Q: What does r²SCAN give for BaZnAl3 (space group I4mm, #107)?
A: The states at the Fermi level is 0.34 per eV per atom.

Q: What does r²SCAN give for VAu3 (space group P4/mmm, #123)?
A: The states at the Fermi level is 0.37 per eV per atom.

Q: What does r²SCAN give for CaCu2Si (space group R3m, #160)?
A: The states at the Fermi level is 0.42 per eV per atom.

Q: What does r²SCAN give for LaAg3Ga2 (space group C2/m, #12)?
A: The states at the Fermi level is 0.53 per eV per atom.

Task: estimate the r²SCAN result for DyMnCu4P3 (space group Pnma, #62).
Answer: states at the Fermi level 0.048 per eV per atom

Task: estimate the r²SCAN result for WRuB (space group C2/m, #12).
Answer: states at the Fermi level 0.48 per eV per atom

Task: estimate the r²SCAN result for Ca8IrAu2 (space group Cm, #8).
Answer: states at the Fermi level 0.51 per eV per atom

Task: estimate the r²SCAN result for Mg6PtAu2 (space group Immm).
Answer: states at the Fermi level 0.43 per eV per atom

Q: What does r²SCAN give for La2AuSn2 (space group C2/m, #12)?
A: The states at the Fermi level is 0.40 per eV per atom.

Task: estimate the r²SCAN result for Ca3RhPd2 (space group Cmmm).
Answer: states at the Fermi level 0.37 per eV per atom

Task: estimate the r²SCAN result for Sc2HfNbN4 (space group P2/m, #10).
Answer: states at the Fermi level 0.32 per eV per atom

Q: What does r²SCAN give for Zr2MoRu (space group P4/mmm)?
A: The states at the Fermi level is 0.78 per eV per atom.

Q: What does r²SCAN give for Ba2AuGeSi2 (space group Fmmm)?
A: The states at the Fermi level is 0.15 per eV per atom.

Task: estimate the r²SCAN result for Ca3AuGa3Ge2 (space group P-62m, #189).
Answer: states at the Fermi level 0.17 per eV per atom

Q: What does r²SCAN give for Ba6PdPt2Ag (space group R3)?
A: The states at the Fermi level is 0.65 per eV per atom.

Task: estimate the r²SCAN result for Hf2P (space group Pnnm, #58).
Answer: states at the Fermi level 0.51 per eV per atom

Task: estimate the r²SCAN result for kappa-phase Hf9Mo4As.
Answer: states at the Fermi level 0.53 per eV per atom

Task: estimate the r²SCAN result for Pt9ZnGa2 (space group P4/mmm, #123).
Answer: states at the Fermi level 0.74 per eV per atom

Q: What does r²SCAN give for Ta2RhPt (space group P4/mmm, #123)?
A: The states at the Fermi level is 0.62 per eV per atom.

Task: estimate the r2SCAN+rVV10 result for Ag3Bi3SnSe8 (space group R-3m, #166).
Answer: states at the Fermi level 0.015 per eV per atom

Task: estimate the r2SCAN+rVV10 result for Y6CuSb2 (space group P-62m, #189).
Answer: states at the Fermi level 0.64 per eV per atom

Task: estimate the r²SCAN result for Sr3MgAu3 (space group C2/m).
Answer: states at the Fermi level 0.47 per eV per atom

Q: What does r²SCAN give for Dy2RhSi3 (space group P63/mmc)?
A: The states at the Fermi level is 0.25 per eV per atom.

Task: estimate the r²SCAN result for TbFe2Zn20 (space group Fd-3m, #227).
Answer: states at the Fermi level 0.27 per eV per atom